With r2SCAN, we obtain for Zn2Rh5Ti (space group I4/mmm) a ΔE_hull of 39 meV atom⁻¹, a cohesive energy E_c of 4.89 eV/atom, an electronic DOS g(E_F) of 0.47 per eV per atom, a γ_bare of 8.80 mJ/(mol K²) and a density ρ of 10.52 g/cm³.